Computed values

r2SCAN run on Cr2Ru3Ir3 (space group Pm) finished: plasma frequency = 5.31 eV, rms Fermi velocity = 4.55 ×10⁵ m/s, resistivity times mean free path = 8.73 ×10⁻¹⁶ Ω m², lowest plasma frequency = 5.23 eV, highest plasma frequency = 5.40 eV, resistivity times mean free path along best axis = 8.54 ×10⁻¹⁶ Ω m²